Calculated properties

Formula, Space group, Method, Remark, Result
CuGeSiP3, #8, r2SCAN+SOC, "The undoped crystal's own electrons and holes change the coefficient by 10 μV/K or more up to 10²⁰ per cm³ at 300 K, up to 10²⁰ at 600 K and up to 10²⁰ at 900 K, and the second set's often at heavier doping and lower temperature too. Those values, of which some even have their sign reversed, hang on the overlap, and on giving electrons and holes the same relaxation time. r2SCAN can close a real gap. HSE06 gives these bands a gap of 0.37 eV", Seebeck coefficient at zero doping and 300 K with 1/τ(E) ∝ DOS(E) -19 μV K⁻¹; Seebeck coefficient at zero doping and 600 K with 1/τ(E) ∝ DOS(E) 0 μV K⁻¹; Seebeck coefficient at zero doping and 900 K with 1/τ(E) ∝ DOS(E) 11 μV K⁻¹
HfZr2Se6, #164, HSE06+SOC, -, Seebeck coefficient at zero doping and 600 K with 1/τ(E) ∝ DOS(E) 421 μV K⁻¹; Seebeck coefficient at zero doping and 900 K with 1/τ(E) ∝ DOS(E) 276 μV K⁻¹
HfSe2, R-3m, HSE06+SOC, -, Seebeck coefficient at zero doping and 600 K with 1/τ(E) ∝ DOS(E) 459 μV K⁻¹; Seebeck coefficient at zero doping and 900 K with 1/τ(E) ∝ DOS(E) 260 μV K⁻¹
alpha-LaS2, P21/c, HSE06+SOC, -, Seebeck coefficient at zero doping and 900 K with 1/τ(E) ∝ DOS(E) -675 μV K⁻¹